Simulation summary

PW91 predicts that SnSi7Ge8 [No. 115] has a volume of the conventional unit cell of 367.9 Å³ and a number of formula units Z of 1. Stillinger-Weber (force field) gives Zn6SSe2Te3 [Pm] a volume of the conventional unit cell (12 atoms) of 301.3 Å³. PBEsol gives SnZrPb2O6 [No. 99] a volume of the conventional unit cell (Z = 1) of 140.4 Å³. r²SCAN gives Ta3FeBi12O28 [No. 1] a volume of the conventional unit cell (44 atoms) of 644.2 Å³. r²SCAN predicts that LiNbO3-type SnZnO3 [No. 161] has a volume of the conventional unit cell (hexagonal axes) of 339.1 Å³, a number of formula units Z of 6 and a volume per atom of 11.30 Å³. r²SCAN predicts that InScBa3N4 [No. 2] has a volume of the conventional unit cell of 3509 Å³ and a number of atoms in the cell of 144. r2SCAN+D3(BJ) predicts that La2O2Se [No. 164] has a volume of the conventional unit cell (5 atoms) of 102.6 Å³ and a volume per atom of 20.51 Å³. PW91 gives GaAgTe2 [No. 122] a volume of the conventional unit cell (Z = 4) of 505.7 Å³. r2SCAN+U predicts that CaMn4O5 [R-3m] has a volume of the conventional unit cell (hexagonal axes) of 344.1 Å³, a number of formula units Z of 3 and a volume per atom of 11.47 Å³. r²SCAN gives PdSr2Ba3 [No. 71] a volume of the conventional unit cell (12 atoms) of 641.4 Å³ and a volume per atom of 53.45 Å³. PBEsol predicts that Al8CdCaO14 [No. 5] has a volume of the conventional unit cell (48 atoms) of 590.7 Å³. Stillinger-Weber (force field) predicts that ordered ZnSe0.5Te0.25S0.25 [No. 121] has a volume of the conventional unit cell of 376.4 Å³, a number of atoms in the cell of 16 and a volume per atom of 23.53 Å³. r²SCAN predicts that Cs5Hg6Sn5F29 [P2/m] has a volume of the conventional unit cell of 877.0 Å³ and a number of atoms in the cell of 45. HSEsol gives BeSnSb2 [I-42d] a volume of the conventional unit cell (16 atoms) of 435.1 Å³. r²SCAN predicts that Pt3ReY2Si4 [No. 115] has a volume of the conventional unit cell of 171.0 Å³ and a number of atoms in the cell of 10. PBEsol predicts that Ag3PdSc4 [No. 123] has a volume of the conventional unit cell of 150.8 Å³ and a number of formula units Z of 1. r²SCAN gives Mg2CoZn3 [R-3m] a volume of the conventional unit cell (hexagonal axes) of 266.9 Å³ and a number of formula units Z of 3. r²SCAN predicts that ZrTa2C3 [No. 71] has a volume of the conventional unit cell of 140.0 Å³ and a number of atoms in the cell of 12. r²SCAN predicts that LiMgPtSn [F-43m] has a volume of the conventional unit cell of 266.9 Å³, a number of formula units Z of 4 and a volume per atom of 16.68 Å³. PET-OMat-S (machine-learned potential) gives Mn4Al3 [I4/mmm] a volume of the conventional unit cell (Z = 2) of 168.5 Å³. r²SCAN predicts that ordered FeSi0.5Ge0.5 [No. 123] has a volume of the conventional unit cell (4 atoms) of 43.68 Å³ and a volume per atom of 10.92 Å³. r²SCAN gives AuLi3N4 [No. 166] a volume of the conventional unit cell (hexagonal axes, 24 atoms) of 260.2 Å³ and a volume per atom of 10.84 Å³. PBEsol predicts that AlYO3 [No. 167] has a volume of the conventional unit cell (hexagonal axes) of 302.1 Å³, a number of atoms in the cell of 30 and a volume per atom of 10.07 Å³. PBEsol gives CuCa2F8 [No. 12] a volume of the conventional unit cell of 282.4 Å³ and a number of atoms in the cell of 22.